formula & space group & theory & result \\
\hline
orthorhombic Cs$_{4}$Mg$_{3}$H$_{10}$ & Cmce, no. 64 & r²SCAN & electron mass (along c) 0.54 m_e; electron mass (along a) 0.57 m_e; electron mass (along b) 0.72 m_e \\
SrLu2O4 & Cmcm & r²SCAN & electron mass (along a) 0.41 m_e; electron mass (along b) 0.68 m_e; electron mass (along c) 1.3 m_e \\